Simulation summary

TASK gives tetragonal Heusler Rh₂FeSb a total spin moment of 3.79 μB per formula unit.
HSEsol predicts that vacancy-ordered double perovskite Rb₂TeBr₆ [Fm3̄m, cubic] has a magnetic moment of 0.00 μB/formula unit.
r²SCAN+U gives wurtzite MnO [P6₃mc, hexagonal] a magnetic moment per formula unit of 0.00 μB.
r²SCAN+SOC predicts that ZrTiCo₂ [Fm3̄m, cubic] has a total magnetic moment of 1.85 μB per formula unit.
DFT (LDA) gives CaZn [Pm-3m] a magnetic moment of 0.00 μB per formula unit.
DFT-r2SCAN predicts that Co₆InN₃ [P4/nmm, tetragonal] (remark: the magnetic order is undecided) has a magnetic moment of 8.16 μB/formula unit.
HSEsol gives MnTiO3 [R3c] a total magnetic moment of 0.00 μB/formula unit.
DFT-r2SCAN predicts that GaZr₂AsSeS [P4̄m2, tetragonal] has a M_tot of 0.00 μB per formula unit.
PBE+U gives EuCd₃Zn₈ [I4₁/amd, tetragonal] a M_tot of 0.00 μB per formula unit.
DFT-r2SCAN gives BaAg2Tl [Pmma] a net magnetic moment of 0.00 μB per formula unit.
DFT-r2SCAN predicts that Mn₂TaAl [Fm3̄m, cubic] has a total magnetic moment of 4.61 μB/formula unit.
DFT-r2SCAN gives LiNbIr₆ [P6̄m2, hexagonal] a magnetic moment of 0.00 μB/formula unit.
r²SCAN+rVV10 gives Cu₂ZnSiTe₂Se₂ [P1, triclinic] a total spin moment per formula unit of 0.00 μB.
r²SCAN+rVV10 predicts that La3C2O2 [I4/mmm] has a total magnetic moment of 0.00 μB per formula unit.
DFT (LDA) gives YCrPt6 [P4/mmm] (remark: other calculations of this phase find no net moment) a total spin moment of 2.29 μB/formula unit.
r²SCAN+U gives Nb3V5O20 [P4/n] a net magnetic moment of 0.00 μB per formula unit.
DFT-r2SCAN predicts that Ca6GaN5 [P63/mcm] has a magnetic moment of 0.00 μB per formula unit.
DFT-r2SCAN gives Zr₂CN [R3̄m, rhombohedral] a M_tot per f.u. of 0.00 μ_B.
r²SCAN+U predicts that TiIrF₅ [P4/nmm, tetragonal] (remark: the magnetic order is undecided) has a net magnetic moment of 0.58 μB per formula unit.
DFT-PBEsol predicts that Hf₅CrN₆ [C2/m, monoclinic] (remark: not the ground state) has a net magnetic moment of 2.43 μB per formula unit.
rev-vdW-DF2 gives C15 HfCo₂ [Fd3̄m, cubic] a total magnetic moment of 0.60 μB/formula unit.
r²SCAN+rVV10 gives Y₃AsSe₃ [Immm, orthorhombic] a net magnetic moment of 0.00 μB per formula unit.
DFT-PBEsol gives Rb3OsS4 [I4/mmm] (remark: another spin order may be lower) a total spin moment of 0.62 μB per formula unit.
r²SCAN+U predicts that CoAlO₃ [R3̄, rhombohedral] has a total magnetic moment per formula unit of 0.00 μB.
DFT-r2SCAN gives NiRhF₆ [P312, trigonal] a magnetic moment of 3.00 μB per formula unit.
DFT-r2SCAN predicts that CuPN₂ [R3̄m, rhombohedral] has a magnetic moment per formula unit of 0.00 μB.
DFT-r2SCAN gives YReBeB₃ [Pbam, orthorhombic] a net magnetic moment of 0.00 μB/formula unit.
r²SCAN+rVV10 gives BaSnO₂ [P2₁/c, monoclinic] a magnetic moment of 0.00 μB/formula unit.
r²SCAN+rVV10 gives CsCdSb [P63/mmc] a net magnetic moment of 0.00 μB/formula unit.
r²SCAN+rVV10 gives Hg₂TeS [R3m, rhombohedral] a magnetic moment of 0.00 μB per formula unit.
DFT-r2SCAN gives CoPd₂Ni₉ [P4/mmm, tetragonal] (remark: another spin order may be lower) a total spin moment per formula unit of 9.11 μB.
r²SCAN+U gives La₂NiIrO₆ [P2₁/c, monoclinic] a magnetic moment of 1.0 μB per formula unit.